TlPbOI (C2/m) by r²SCAN+rVV10 → bulk modulus 23 GPa